First-principles data

Within AM05, RuMnNb₄ (space group Pmma, orthorhombic) (remark: doubtful: it includes the strain energy of another functional's geometry) is found to have an energy relative to the Pmmn order of 4.154 meV/atom.